- Ca1 Ga1 Rh1 in Pnma, No. 62: DFT (r2SCAN) resistivity times mean free path along worst axis 38.3 ×10⁻¹⁶ Ω m²
- Ba2Mg4Zn3Ga in P-4m2: DFT (r2SCAN) resistivity times mean free path along worst axis 45.6 ×10⁻¹⁶ Ω m², spin polarisation of current 0.0 %
- YMgAg4Al2 in R-3m: DFT (r2SCAN) resistivity times mean free path along worst axis 11.4 ×10⁻¹⁶ Ω m²
- La6 S2 Se3 Si1 in C2/m, No. 12: r2SCAN+rVV10 resistivity times mean free path along worst axis 30.7 ×10⁻¹⁶ Ω m²
- C1 Ge3 Lu5 in P63/mcm, No. 193: DFT (r2SCAN) resistivity times mean free path along worst axis 52.1 ×10⁻¹⁶ Ω m²
- YCoRuB2 in I-4m2: DFT (r2SCAN) resistivity times mean free path along worst axis 54.5 ×10⁻¹⁶ Ω m²
- F1 In1 Nb4 O5 in P4/mmm, No. 123: DFT (r2SCAN) resistivity times mean free path along worst axis 276 ×10⁻¹⁶ Ω m²
- Cd4 Li3 Sc1 in P4/mmm, No. 123: DFT (r2SCAN) resistivity times mean free path along worst axis 13.0 ×10⁻¹⁶ Ω m², spin polarisation of current -11 %
- Ru1 Ta2 W2 in I4/mmm, No. 139: DFT (r2SCAN) resistivity times mean free path along worst axis 15.3 ×10⁻¹⁶ Ω m²
- AgCuScSe3 in Cmcm: r2SCAN+rVV10 resistivity times mean free path along worst axis 112 ×10⁻¹⁶ Ω m²
- CaAg4 in I4/m: DFT (r2SCAN) resistivity times mean free path along worst axis 12.8 ×10⁻¹⁶ Ω m²
- ScTi3Co4 in P4/mmm: DFT (r2SCAN) resistivity times mean free path along worst axis 13.4 ×10⁻¹⁶ Ω m², spin polarisation of current 67 %
- In2 Pt1 in C2/m, No. 12: DFT (r2SCAN) resistivity times mean free path along worst axis 20.6 ×10⁻¹⁶ Ω m²
- Co1 Hf1 Ta1 in Fmmm, No. 69: DFT (r2SCAN) resistivity times mean free path along worst axis 23.0 ×10⁻¹⁶ Ω m²
- Sc13 Zr3 in Amm2, No. 38: DFT (r2SCAN) resistivity times mean free path along worst axis 40.7 ×10⁻¹⁶ Ω m², spin polarisation of current 44 %